crystal	symmetry	case	theory	remark	result
SnVO4	No. 65	-	r²SCAN+U	-	vibrational Helmholtz energy A_vib at 50 K 73 meV per atom; vibrational Helmholtz energy A_vib at 100 K 72 meV per atom; vibrational Helmholtz energy A_vib at 200 K 66 meV per atom; vibrational Helmholtz energy A_vib at 298 K 52 meV per atom; vibrational Helmholtz energy A_vib at 600 K -24 meV per atom; vibrational Helmholtz energy A_vib at 1000 K -179 meV per atom
Mn3N2	R-3c	-	r²SCAN	-	N(EF) 0.27 per eV per atom
ZnPdF6	No. 148	temperature: 600 K	r²SCAN	-	κL 3.4 W m⁻¹ K⁻¹; lattice thermal conductivity without isotope scattering 3.4 W m⁻¹ K⁻¹; κL at 100 nm grain size 2.9 W m⁻¹ K⁻¹; lattice component of thermal diffusivity 1.0 mm²/s; isochoric heat capacity Cv 3.24 MJ/(m³ K); heat-capacity-weighted anharmonic linewidth (% of frequency) 6.2
Zr2Ni2Pd	No. 127	-	r²SCAN	-	reflectance dip wavelength 510 nm; reflectance at the dip 49 %
VCoNiIr	No. 47	-	r²SCAN + SOC	-	Co orbital magnetic moment (spin quantization axis along b) 0.068 μ_B; mL(Co) with spins along the c direction 0.066 μ_B
MgZn3Te4	No. 121	-	HSE	-	birefringence at 248 nm from the HSE06 band structure 0.023; HSE06 refractive index at 248 nm 3.65
Cu3NbTe2S2	No. 35	temperature: 300 K	r²SCAN	-	phonon thermal conductivity along the a axis 5.5 W m⁻¹ K⁻¹; lattice thermal conductivity κl in the b direction 5.4 W m⁻¹ K⁻¹; phonon thermal conductivity parallel to c 5.0 W m⁻¹ K⁻¹
alpha-NiS	No. 194	-2.25% equibiaxial strain in (0001), other strain components zero	DFT-LDA	-	mean density of states in a window of roughly ±0.2 eV centred on EF 0.571 states/eV per atom; energy relative to the unstrained structure 16.31 meV per atom; ⟨σ∥⟩ (tension positive) -10.07 GPa
RbPbScF6	No. 74	-	r²SCAN	-	E_above_hull 52 meV per atom; cohesive energy of the solid 4.83 eV/atom; mass density 4.62 g/cm3; formation enthalpy with spin-orbit coupling -3.358 eV/atom
wurtzite-derived Mg2SbN3	-	-	rev-vdW-DF2	-	formation energy from the elements -0.48 eV/atom
FeNb2S6	No. 8	-1.6% [010] uniaxial strain	MS0	doubtful	harmonic average of the effective mass of holes over crystal directions 2.784 m_e
NbCuGe2	No. 129	-	r²SCAN	-	mean imaginary dielectric constant ε₂ due to interband transitions at wavelengths of 800 to 2500 nm 26
BaAgZnF7	No. 14	-	r²SCAN	-	principal component of the electric field gradient at the zinc site -4.17 ×10²¹ V/m²; EFG asymmetry parameter η at the Zn site 0.19; magnitude of the Zn quadrupole coupling constant 12.3 MHz; maximum zinc nuclear quadrupole resonance (NQR) frequency 3.66 MHz
TaRhCoZn	No. 119	under 5 GPa pressure	r²SCAN-L	-	mean atomic volume 13.5 Å³/atom
Ba4PdTaO8	Cmmm	-	r²SCAN	-	per-atom electron population of the occupied Ba(5p) states 5.9; centre of gravity of the occupied Ba 5p states with respect to the top of the valence band -11.78 eV; per-atom electron population of the occupied Pd(4d) states 8.2; centre of gravity of the occupied Pd 4d states with respect to the top of the valence band -3.28 eV; per-atom electron population of the occupied Ta(5d) states 2.4; centre of gravity of the occupied Ta 5d states with respect to the top of the valence band -4.46 eV
W5Mo3	P-4m2	-	GGA-PBEsol	-	electrical resistivity at 300 K 15.9 μΩ cm